{"compound": "Al2Co6Y3Zr", "space_group": "R3m, No. 160", "method": "r²SCAN+rVV10", "DOS within ~0.4 eV of EF [states/eV per atom]": 0.949, "ΔH_mix relative to Zr2Co3Al (R-3m) and Y2Co3Al (R-3m) [meV per atom]": 14.67}
{"compound": "CaP2Sr2", "space_group": "Cmc21, No. 36", "system": "calculated at 300 K", "method": "r²SCAN+rVV10", "phononic part of the thermal conductivity for heat flow along the crystallographic a axis [W m⁻¹ K⁻¹]": 2.4, "phonon thermal conductivity along b [W m⁻¹ K⁻¹]": 1.8, "κ_lat (c axis) [W m⁻¹ K⁻¹]": 1.8}